Computed values

Compound  Space group  System  Method  Result
SrLaAsSe  R3m  oxygen replacing arsenic (O_As), optimal growth conditions for forming the defect  r2SCAN+rVV10 with HSE06 band edges  formation energy with Fermi level at valence band top (charge +1) -0.56 eV; formation energy with Fermi level at valence band top (charge 0) 0.79 eV
Ba2Nb5O9  P4/mmm  Ta substituting for Nb (5-fold site), 1 in 10  PET-OMAD-S (machine-learned potential)  substitution energy -0.14 eV